According to r2SCAN+rVV10, NH$_4$PbI$_3$ (Pnma, #62) has an electron m* (∥ b) of 0.22 m0, an effective mass of electrons along the crystallographic a axis of 0.75 m0 and an electron effective mass along c of 15 m0. At the r2SCAN with HSE06 band edges level, Ni on Hg's site in HgBeSe2 (Pna21) (remark: further charges may be stable) shows a zero-phonon line energy E$_{ZPL}$ for capture of a hole by the defect with charge -1 of 1.51 eV, a structural relaxation energy after a defect of charge -1 captures a hole of 0.23 eV, a mean phonon energy E$_{ph}$ for capture of a hole by the -1 charge state of 32 meV, a lower bound to the Huang-Rhys S factor for hole capture at a centre in charge state -1 of 7.3, a classical barrier for nonradiative hole capture in charge state -1 of 1.74 eV and a photoluminescence peak energy for radiative recombination of a valence-band hole with the defect in charge state -1 of 1.27 eV. According to r2SCAN + SOC, TaFe9Al2 (P4/mmm) has a magnetic polarization J (spin only) of 1.54 T. According to r2SCAN + SOC, Rb2Pt3S4 (Fmmm) has an intrinsic Seebeck coefficient along the a axis at 900 K of -625 μV K⁻¹, an undoped b-axis Seebeck coefficient at 900 K of -244 μV K⁻¹ and an intrinsic Seebeck coefficient along the c axis at 900 K of -338 μV K⁻¹. According to r2SCAN with HSE06's shift, non-crystalline As$_{21}$Se$_{79}$ (at.%) (remark: a learned potential made the glass) has a RI at 1550 nm of 2.708. At the r2SCAN level, V$_2$AgO$_6$ (C2/c, #15) shows a Néel temperature of 69 K, a MFA critical temperature T$_c$ of 108 K, a Weiss constant θ of -92 K, a magnon band width of 71 meV, a maximum magnon velocity of 31 km/s and a lowest spin-wave speed c$_{min}$ of 24 km/s. According to r2SCAN, BiRb$_2$SbO$_4$ (C2, #5) (-1.5% strain applied along the [100] axis) has a lowest optical phonon frequency at Γ (imaginary shown as negative) of 56.48 cm-1, a direction-averaged optical dielectric constant of 3.580 and an isotropically averaged refractive index n(λ → ∞) of 1.892. At the r2SCAN level, Be4Si2O7(OH)2 (Cmc21) shows a V$_{zz}$(Si) of 0.44 ×10²¹ V/m² and a Si quadrupolar asymmetry parameter η$_Q$ of 0.65. According to r2SCAN+rVV10, BaTaSe3 (P63/mmc) has a volumetric mass density of 7.06 g/cc, a formation energy with respect to competing phases of -8 meV atom⁻¹, an atomisation energy per atom of 5.27 eV atom⁻¹ and a DOS at the Fermi level of 0.25 per eV per atom. At the PBEsol level, CaNi2GeSi (P4/nmm) shows an incompressibility of 116 GPa. According to r2SCAN, Pd$_4$La$_2$GeP$_3$ (P4mm, #99) has a calculated energy band gap of 0.00 eV. At the HSE06 + SOC level, free carriers (electrons) in lithium cyanamide (I4/mmm, #139) shows a S (900 K, doping 1e+18 cm⁻³) of -631 μV K⁻¹, a S (900 K, doping 1e+19 cm⁻³) of -433 μV K⁻¹, a S (900 K, doping 1e+20 cm⁻³) of -242 μV K⁻¹ and a S (900 K, doping 1e+21 cm⁻³) of -91 μV K⁻¹. At the r2SCAN+rVV10 level, Rb4LiPa3S8 (R-3m, #166) shows an average partial charge on rubidium by Bader partitioning of 0.79 e, an average partial charge on lithium by Bader partitioning of 0.92 e, an average partial charge on protactinium by Bader partitioning of 2.15 e and an average partial charge on sulfur by Bader partitioning of -1.32 e. According to SevenNet-0+D3(BJ) (machine-learned potential), BiTeF (P3m1) (-0.8% uniaxial strain along [11-20]) (remark: doubtful: it relaxed to a cell whose proportions differ from the given one's by over 8%) has a strain energy of 0.142 meV atom⁻¹ and a uniaxial normal stress (compression negative) of -0.229 GPa. According to HSE06, C$_\text{Si}$ in non-crystalline Si$_{40}$N$_{40}$O$_{20}$ (at.%) (site-to-site average) (remark: this method failed its lab check in oxides; a learned potential made the glass) has an effective correlation energy U for charge state -1 of -0.82 eV. According to r2SCAN+rVV10, C$_{15}$H$_{23}$AlSi (P$\bar{1}$, #2) has a conduction-band density-of-states effective mass of 4.6 m0, a 300 K effective density of conduction-band states N$_C$ of 2.5e+20 cm^-3, an energy separation to the next conduction band of 0.23 eV, a hole effective mass of 4.3 m0, a hole DOS mass m$_{dh}$ of 5.1 m0 and an effective DOS N$_v$ (T = 300 K) of 2.9e+20 cm^-3.